{"compound": "chromium aluminum carbide MAX phase", "space_group": "P63/mmc", "method": "BLYP", "unit cell volume (8 atoms) [Å³]": 92.64}
{"compound": "trigonal AgLaOTe", "space_group": "P3m1", "method": "GGA-PBE", "unit cell volume [Å³]": 105.2, "number of atoms in the cell": 4, "volume per atom [Å³]": 26.30}
{"compound": "tetragonal Ge3Sn", "space_group": "P-4m2", "method": "SevenNet-0 (machine-learned potential)", "unit cell volume [Å³]": 214.8, "number of atoms in the cell": 8}
{"compound": "cubic Al4DyLa", "space_group": "F-43m", "method": "r²SCAN", "unit cell volume [Å³]": 508.8, "number of formula units Z": 4}
{"compound": "trigonal Ga8HfMn3", "space_group": "P3m1", "method": "MACE-MPA-0 (machine-learned potential)", "unit cell volume (Z = 1) [Å³]": 197.5}
{"compound": "Cu6Pd2BiSb", "space_group": "P-6m2", "method": "PET-OMAD-S (machine-learned potential)", "unit cell volume (10 atoms) [Å³]": 159.4}
{"compound": "cubic mercuric telluride", "space_group": "Pm-3m", "method": "MACE-MPA-0 (machine-learned potential)", "unit cell volume (Z = 1) [Å³]": 55.79}
{"compound": "orthorhombic O6PbSrTi2", "space_group": "Amm2", "method": "r²SCAN", "unit cell volume [Å³]": 248.0, "number of formula units Z": 2}
{"compound": "rhombohedral Ba2CoSi", "space_group": "R3m", "method": "r²SCAN+rVV10", "unit cell volume (hexagonal axes, Z = 3) [Å³]": 390.7, "volume per atom [Å³]": 32.56}
{"compound": "BeZn3Te3S", "space_group": "R3m", "method": "GGA-PBEsol", "unit cell volume (hexagonal axes, Z = 3) [Å³]": 578.4, "volume per atom [Å³]": 24.10}
{"compound": "Fe2GeAs", "space_group": "P21/c", "method": "r²SCAN", "unit cell volume (16 atoms) [Å³]": 220.8}
{"compound": "SeS", "space_group": "P4/mmm", "method": "DFT-LDA", "unit cell volume (Z = 1) [Å³]": 37.72, "volume per atom [Å³]": 18.86}
{"compound": "Al2In2Sb3N", "space_group": "Cmm2", "method": "GGA-PBEsol", "unit cell volume [Å³]": 406.8, "number of atoms in the cell": 16}
{"compound": "PdPtCuAl", "space_group": "Fmmm", "method": "HSE", "unit cell volume [Å³]": 438.8, "number of formula units Z": 8}
{"compound": "rhombohedral F3Li8O", "space_group": "R-3m", "method": "r²SCAN+rVV10", "unit cell volume (hexagonal axes, Z = 3) [Å³]": 439.2}
{"compound": "MnCo2Al", "space_group": "Fm-3m", "method": "vdW-DF-C09", "unit cell volume [Å³]": 180.0, "number of formula units Z": 4}
{"compound": "tetragonal Ge2SiSn", "space_group": "P-4m2", "method": "r²SCAN", "unit cell volume [Å³]": 99.09, "number of formula units Z": 1}
{"compound": "KTiAs", "space_group": "P4/nmm", "method": "r²SCAN", "unit cell volume (6 atoms) [Å³]": 197.1}
{"compound": "triclinic Al3Ga2I9Se", "space_group": "P1", "method": "r²SCAN", "unit cell volume [Å³]": 1328, "number of atoms in the cell": 30}
{"compound": "monoclinic BiCaClS2", "space_group": "C2/m", "method": "WC", "unit cell volume [Å³]": 517.2, "number of atoms in the cell": 20}
{"compound": "YCoB", "space_group": "P4/nmm", "method": "GGA-PBE", "unit cell volume (6 atoms) [Å³]": 94.92}
{"compound": "monoclinic Al9Fe3Y", "space_group": "C2/m", "method": "r²SCAN", "unit cell volume (Z = 2) [Å³]": 391.3, "volume per atom [Å³]": 15.05}
{"compound": "orthorhombic Bi2MgO5", "space_group": "Cmcm", "method": "PW91", "unit cell volume [Å³]": 531.9, "number of atoms in the cell": 32}
{"compound": "monoclinic Mo2NbW2", "space_group": "Cm", "method": "GGA-PBE", "unit cell volume [Å³]": 163.3, "number of formula units Z": 2}
{"compound": "hexagonal Al3C3Sc", "space_group": "P63/mmc", "method": "GGA-PBEsol", "unit cell volume [Å³]": 161.2, "number of atoms in the cell": 14}
{"compound": "monoclinic AsNaS2", "space_group": "Pm", "method": "PET-OMat-S (machine-learned potential)", "unit cell volume (4 atoms) [Å³]": 93.95, "volume per atom [Å³]": 23.49}
{"compound": "tetragonal Cu2O4Po", "space_group": "I41/a", "method": "r²SCAN+U+rVV10", "unit cell volume [Å³]": 312.5, "number of atoms in the cell": 28, "volume per atom [Å³]": 11.16}
{"compound": "tetragonal GaMoTi2", "space_group": "P4/mmm", "method": "r²SCAN+SOC", "unit cell volume [Å³]": 62.93, "number of formula units Z": 1}
{"compound": "Au2Cu", "space_group": "Cmmm", "method": "GGA-PBEsol", "unit cell volume (Z = 4) [Å³]": 182.9, "volume per atom [Å³]": 15.24}
{"compound": "LuCo3CuC", "space_group": "P6/mmm", "method": "GGA-PBEsol", "unit cell volume (Z = 2) [Å³]": 138.0}
{"compound": "hexagonal BiCu2Sb", "space_group": "P-6m2", "method": "GGA-PBE", "unit cell volume (Z = 1) [Å³]": 83.10, "volume per atom [Å³]": 20.77}
{"compound": "monoclinic scandium vanadate", "space_group": "P2/c", "method": "r²SCAN", "unit cell volume [Å³]": 122.4, "number of formula units Z": 2, "volume per atom [Å³]": 10.20}